DFT results

Formula, Symmetry, Method, Volume per atom [Å3/atom]
TlCdBO3, #198, HSE, 16.6
LiCaCoF6, P-31c, r²SCAN, 11.7